Calculated properties

| compound | space group | case | method | remark | result |
|---|---|---|---|---|---|
| Bi4O4I3Cl | Amm2 | - | r2SCAN shifted to the HSE06 gap + SOC | - | theoretical onset above band gap 0.29 eV; onset of direct absorption at 10 per μm 2.82 eV; direct absorption at 589 nm 0.51 per μm; efficiency of an ideal solar cell 0.5 μm thick by direct absorption 17.1 % |
| amorphous B₀.₅Si₀.₅O₀.₇N₀.₇ in contact with 4H-SiC | - | - | dielectric-dependent PBE0 | a learned potential made the glass | theoretical insulator gap 6.716 eV |
| hexagonal Sc₃C₂Br | P6₃/mmc, No. 194 | - | r2SCAN shifted to the HSE06 gap | - | theoretical onset above band gap 0.07 eV; onset of direct absorption at 10 per μm 1.50 eV; direct absorption at 589 nm 12 per μm; efficiency of an ideal solar cell 0.5 μm thick by direct absorption 31.3 % |
| orthorhombic Mg₁₄AlBi | Amm2, No. 38 | - | r2SCAN | - | permittivity at 633 nm (ε1) -31; permittivity at 633 nm (ε2) 14 |
| hexagonal FeZn₂Al₆ | P-62m, No. 189 | -1% biaxial strain in the (0001) plane | PBEsol+DMFT | - | theoretical band gap 0.0 eV |
| cubic AgSc₅Te₈ | F-43m, No. 216 | - | r2SCAN+rVV10 | without LO-TO splitting | top optical phonon 255 cm-1 |
| trigonal CeUSb₂ | P-3m1, No. 164 | - | r2SCAN | - | volume 34 Å³/atom |
| orthorhombic Cd₄Se₃S | Pmn2₁, No. 31 | substitutional N on the S site (N_S) | HSE06 | further charges may be stable | transition level above valence band (0/-1) 0.34 eV; transition level below conduction band (0/-1) 1.38 eV |